Simulation summary

With HSE06, we obtain for a phosphorus-on-scandium substitution in amorphous Sc–O (40 at.% Sc and 60 at.% O) (mean of the individual site values) (remark: this method missed its lab check; a learned potential made the glass) a vertical defect level above Ev, charge state -1 to 0 of 2.17 eV and a vertical transition level (-1 → 0), depth below the conduction band minimum of 3.29 eV. With HSE06, we obtain for a cadmium-on-gallium substitution in amorphous Ga–O (40 at.% Ga and 60 at.% O) (mean of the individual site values) (remark: this method missed its lab check; a learned potential made the glass) a vertical defect level above Ev, charge state 0 to -1 of 2.82 eV, a vertical transition level (0 → -1), depth below the conduction band minimum of 0.93 eV, a vertical defect level above Ev, charge state -1 to 0 of 0.24 eV and a vertical transition level (-1 → 0), depth below the conduction band minimum of 3.52 eV. Calculations on a bismuth-on-silicon substitution in amorphous Si–N–O (36.4 at.% Si, 18.2 at.% N and 45.5 at.% O) (mean of the individual site values) with HSE06 (remark: this method missed its lab check in oxides; a learned potential made the glass; HSE06 spreads holes too much in silica; only 2 of 6 sites gave a value) yield a vertical defect level above Ev, charge state 0 to +1 of 0.19 eV, a vertical transition level (0 → +1), depth below the conduction band minimum of 5.63 eV, a vertical defect level above Ev, charge state -1 to 0 of 0.48 eV and a vertical transition level (-1 → 0), depth below the conduction band minimum of 4.86 eV. With HSE06, we obtain for Ga on Al's site in amorphous Al2SiO5 (mean over sites) (remark: this method missed its lab check; a learned potential made the glass; HSE06 spreads holes too much in silica; often inside a band) a vertical defect level above Ev, charge state -1 to -2 of 6.51 eV and a vertical transition level (-1 → -2), depth below the conduction band minimum of -0.77 eV.